Computed values

wurtzite InP, -2.4% strain applied along the [11-20] axis by hybrid DFT (HSE06) => mean transverse strain 0.630 %
orthorhombic RbPtO2 (Cmcm) by r2SCAN shifted to the HSE06 gap => onset of direct absorption at 10 per μm 1.67 eV, efficiency of an ideal solar cell 0.5 μm thick by direct absorption 29.3 %
film of orthorhombic ScAlN2(010) [wurtzite (10-10)] on cubic Si(110), lattice match 3 by r2SCAN+rVV10 => work of separation 2.03 J/m², shortest distance across 1.82 Å, interface dipole -3.28 eV
Nb2CuGa (P4/mmm) by DFT (r2SCAN) => interband ε2 (3 eV) 17, interband ε2 (5 eV) 8.6
GaAs, Mg_i diffusion, charge state +2 by hybrid DFT (HSE06) => migration barrier (in all three dimensions) 0.87 eV
cubic TaCr2 (Fd-3m), T = 300 K by DFT (r2SCAN) => median free path (heat carriers) 140 nm, median speed (heat carriers) 2.6 km/s, median lifetime (heat carriers) 44 ps
tetragonal MnTh2N4 (I4/mmm), (114)-oriented surface by DFT (PBEsol) => work function 3.0 eV
monoclinic CuSO3 (C2/m) by r2SCAN+rVV10 => Neel temperature 86 K, mean field temperature 166 K, Curie Weiss temperature -75 K, magnon bandwidth 109 meV, fastest magnon speed 26 km/s, slowest magnon speed 7.4 km/s
Pt2AuZn8 (Immm) by DFT (r2SCAN) => interband ε2 (3 eV) 11, interband ε2 (5 eV) 5.2
Sr2AlIrS5 (P3m1) by DFT (r2SCAN) => volume 22 Å³ per atom
YNb3S6 (P63/mcm), at 300 K by DFT (r2SCAN) => frequency below which heat is carried in 100 nm grains (50%) 96 cm-1, frequency below which heat is carried in 100 nm grains (90%) 179 cm-1
α-FeSi2 on Si(001), with segregated P by DFT (r2SCAN) => interface energy 1.10 J/m²
hexagonal FrLi(NH2)2 (P6222) by DFT (r2SCAN) => field gradient Vzz (Fr) 28.3 ×10²¹ V/m², field gradient's asymmetry (Fr) 0.25, field gradient Vzz (Li) 0.158 ×10²¹ V/m², field gradient's asymmetry (Li) 0.62, quadrupole coupling size (Li) 0.152 MHz, highest NQR line (Li) 0.081 MHz
triclinic La5Mo4O16 (P1) by r2SCAN+U => magnetisation 0.10 T
monoclinic Sr2ZnSbN (P21/m), T = 600 K by r2SCAN+rVV10 => median free path (heat carriers) 12 nm, median speed (heat carriers) 2.2 km/s, median lifetime (heat carriers) 5.3 ps
Zr3SnO8 (P2) by DFT (PBEsol) => volume 12 Å³ per atom
K2Pb(SeO3)2 (R-3m) by DFT (r2SCAN) => nearest neighbours (Se–O) 1.70 Å, nearest neighbours (Pb–O) 2.55 Å, nearest neighbours (K–O) 2.83 Å
defect chalcopyrite ZnGa2S4 (I-4) by DFT (r2SCAN) => density 3.77 g/cm³, energy above competing phases -30 meV/atom [expt.: density 3.8 g/cm³ (thiogallate)]
BaPdSn4 (Cmcm), 119Sn Mössbauer spectrum by DFT (r2SCAN) => mean isomer shift against CaSnO3 or SnO2 2.44 mm/s
hexagonal TmIr3B2 (P6/mmm), n-type carriers by hybrid DFT (HSE06) => Seebeck coefficient at 900 K (doping 1e+18 per cm³) -17 μV/K, Seebeck coefficient at 900 K (doping 1e+19 per cm³) -17 μV/K, Seebeck coefficient at 900 K (doping 1e+20 per cm³) -17 μV/K, Seebeck coefficient at 900 K (doping 1e+21 per cm³) -17 μV/K
tetragonal double perovskite Cs2AgAuCl6 by hybrid DFT (HSE06) => electronic permittivity 5.93, refractive index 2.44, birefringence 0.846, reflectance below the gap 0.175, electronic polarisability 42.2 Å³ per formula unit
orthorhombic CaAg2Al (Pnma) by DFT (r2SCAN) => electrons per atom (filled shells, Ag 4d) 9.8, band centre from the Fermi level (filled shells, Ag 4d) -5.33 eV, electrons per atom (filled shells, Al 3p) 3.0, band centre from the Fermi level (filled shells, Al 3p) -2.41 eV
rhombohedral Cs3AlGa2Bi3H3 (R3) by hybrid DFT (HSE06) => mean electron effective mass 0.04 electron masses
monoclinic Al4SiO8 (C2/m), neutral silicon monovacancy (VSi), μ_Si at the Si-rich limit by DFT (r2SCAN) => formation energy 14.5 eV
AgCuZnSiTe4 (I-4) by r2SCAN+rVV10 => mean Bader charge (Ag) 0.10 e, mean Bader charge (Cu) 0.21 e, mean Bader charge (Zn) 0.59 e, mean Bader charge (Si) 0.83 e, mean Bader charge (Te) -0.43 e
tetragonal TlAg2GaTe4 (I-4) by r2SCAN+rVV10 => field gradient Vzz (Te) -28.6 ×10²¹ V/m², field gradient's asymmetry (Te) 0.73
monoclinic Rb2BiSbO4 (C2) by DFT (r2SCAN) => formation energy -1.5 eV per atom
tetragonal LaSc2ZnN (P4/mmm) by HISS => lowest optical phonon at the zone centre (negative if imaginary) 19.96 cm⁻¹
LaRhCuAl5 (Imm2) by DFT (r2SCAN) => bulk modulus 99 GPa
rhombohedral Y4S3 (R-3m) by r2SCAN+rVV10 => interband ε2 (3 eV) 2.7, interband ε2 (5 eV) 3.3
cubic Cu3B7O13Br by r2SCAN+U => mean spins with what they induce (Cu) 1 μB
m-LaVO4, ruthenium replacing vanadium (Ru_V), 1 out of 4 by DFT (r2SCAN) => computed gap between filled and empty levels 0.627 eV